Calculated properties

Compound & Symmetry & Theory & Result \\
\hline
BaCa₂Y₆O₁₂ (barium calcium yttrium oxide) & P-6, hexagonal & r2SCAN & Pugh ratio (K/G) 1.94; longitudinal wave velocity 6.46 km/s; transverse elastic wave velocity v_t 3.57 km/s; mean acoustic wave velocity 3.98 km/s; θ_Debye 486 K; minimum phonon thermal conductivity 1.3 W/m-K \\
Mo₂PtRh intermetallic & Pmm2, orthorhombic & HSE12s & density of states within about 0.2 eV of the Fermi energy 0.481 states/eV per atom; mean carrier speed at the Fermi energy 6.345 10⁵ m/s \\